| formula | space group | case | theory | result |
|---|---|---|---|---|
| BaLa2SnO6 | R3 | -1.5% [0001] uniaxial strain | r2SCAN meta-GGA | min. optical phonon freq. at Γ (imag. as negative) 86.79 1/cm; mean clamped-ion dielectric constant 4.046; n∞ (orientational average) 2.011; optical anisotropy Δn (ne − no) -0.076 |
| C10H10Cl4N2Pt | C2/m | at 2 gigapascals | rVV10 | min. optical phonon freq. at Γ (imag. as negative) 56.86 1/cm |
| MgNb2O5 | Cmcm | - | r2SCAN meta-GGA | min. optical phonon freq. at Γ (imag. as negative) -45.63 1/cm |
| ordered In0.2Al0.8P0.2As0.8 | R3m | - | r2SCAN meta-GGA | min. optical phonon freq. at Γ (imag. as negative) 43.30 1/cm; isotropic average of the lattice thermal conductivity tensor at 300 K 25.52 W/(m K); 300 K lattice thermal conductivity (LTC) transverse to the c axis 32.82 W/(m K); directionally averaged lattice thermal conductivity at 300 K without isotope scattering 25.54 W/(m K) |
| TaPt3 | Pm-3m | - | MACE-MPA-0 (machine-learned potential) | min. optical phonon freq. at Γ (imag. as negative) 85.89 1/cm |
| Ag2HgGeS4 | I-42m | (001) biaxial strain, ε = -2% | PET-OMAD-S (machine-learned potential) | min. optical phonon freq. at Γ (imag. as negative) 29.00 1/cm |
| MgRuSi2O6 | C2/m | - | MACE-MPA-0 (machine-learned potential) | min. optical phonon freq. at Γ (imag. as negative) -78.01 1/cm |
| ordered Ta2.5Nb0.5C2 | P4/m | at 1.5 gigapascals | DFT (PBEsol) | min. optical phonon freq. at Γ (imag. as negative) 91.11 1/cm |
| Mo2RhPt | Pmmm | - | DFT (PBEsol) | min. optical phonon freq. at Γ (imag. as negative) 116.8 1/cm; electron-phonon coupling constant λ 0.559; electronic mean free path at T = 300 K 6.913 nm |
| tetrafluorosilane | I-43m | - | rVV10 | min. optical phonon freq. at Γ (imag. as negative) 113.1 1/cm |
| RbYRuH6 | F-43m | - | DFT (PBEsol) | min. optical phonon freq. at Γ (imag. as negative) 75.05 1/cm; mean clamped-ion dielectric constant 5.490; n∞ (orientational average) 2.343; optical anisotropy Δn (ne − no) 0.000 |
| ordered In0.2Ga0.8P | Cm | - | GFN1-xTB (tight binding) | min. optical phonon freq. at Γ (imag. as negative) 62.15 1/cm |